Simulation summary

According to r²SCAN+rVV10, Bi23MoSe30S6 [Cm] has a calculated energy band gap of 0.21 eV.
According to r²SCAN+U, Mg14CoVO16 [P4/mmm] has an avg. Bader vol. (Mg) of 4.5 Å^3, an avg. Bader vol. (Co) of 8.8 Å^3, an avg. Bader vol. (V) of 9.3 Å^3 and an avg. Bader vol. (O) of 13.7 Å^3.
According to HSE, KAlF4 [P4/mbm] has an ion-clamped dielectric constant of 1.91, a refractive index of 1.38, a double refraction of 0.010, an optical reflectivity at photon energies below E_g of 0.026 and a clamped-ion polarisability of 4.32 Å³ per formula unit.
At the r²SCAN + spin-orbit coupling level, p-type transport in Cd2Sn2SbP3 [C2] (remark: The undoped crystal's own electrons and holes change the coefficient by 10 μV/K or more up to 10¹⁸ per cm³ at 600 K and up to 10¹⁹ at 900 K, and the second set's often at heavier doping and lower temperature too. Those values, of which some even have their sign reversed, hang on the gap, and on giving electrons and holes the same relaxation time. r2SCAN usually makes a gap too narrow. HSE06 gives these bands a gap of 0.79 eV) shows a (PF/τ)_max (300 K, abs(S) ≥ 100 μV/K) of 7.5 ×10¹⁰ W/(m K² s) and a (PF/τ)_max (600 K, abs(S) ≥ 100 μV/K) of 33 ×10¹⁰ W/(m K² s).
According to GGA-PBEsol, Ni2Se3 [R-3] has a volumetric mass density of 7.099 g/cc, a mean nearest-neighbor separation of 2.381 Å, a unit cell dimension a of 6.196 Å, a c lattice constant of 14.96 Å and a mean Ni-site bond distance (CN = 6) of 2.410 Å.
According to r²SCAN, cubic Rb2SnBr6 has an electronic band gap at the r2SCAN level without SOC of 1.58 eV.
At the r²SCAN level, a Ni-on-Ag substitution (next to 4 Ag and 8 Au) in Au2Ag3 [I4/mmm] (1 of 15 replaced) shows a ΔE_sub of 0.78 eV.
According to r²SCAN, a (10-10)-oriented surface of Mo3Co3Al2 [R32] (6.0 Å slab) has a calculated energy band gap of 0.00 eV.
At the r²SCAN+U level, Na2Ni(SeO4)2·2H2O [P-1] (at 300 K) shows a force from third-order IFCs as % of that from second-order IFCs at classical thermal displacements of 18 and a percent 4-phonon contribution to τ⁻¹ of heat-carrying phonons of 20.
At the r²SCAN level, LaSnF7 [P21/c] (300 K) shows a frequency at 50% cumulative lattice thermal conductivity of 35 1/cm and a frequency at 90% cumulative lattice thermal conductivity of 148 1/cm.
At the r²SCAN+rVV10 level, Rb(H2Se)(SeH) [Cmc21] shows a m_e* of 0.38 m_0.
At the r²SCAN level, ZnC4H4SeS3 [P1] shows a relative permittivity ε_r (electronic contribution, averaged over directions) of 3.657 and a static refractive index n(0) averaged over directions of 1.912.